{"formula": "Hg2P2O7·2H2O", "sg": "P-1", "xc": "r2SCAN+rVV10", "unit cell volume [Å³]": 368.6, "number of formula units Z": 2}
{"formula": "GaIn5As3Sb3", "sg": "Pmm2", "xc": "N12", "unit cell volume (12 atoms) [Å³]": 364.2}
{"formula": "Ni6Fe2Cr", "sg": "Fmmm", "xc": "r²SCAN", "unit cell volume (36 atoms) [Å³]": 397.1}
{"formula": "V3Te", "sg": "Pm-3n", "xc": "r²SCAN", "unit cell volume [Å³]": 116.7, "number of formula units Z": 2, "volume per atom [Å³]": 14.59}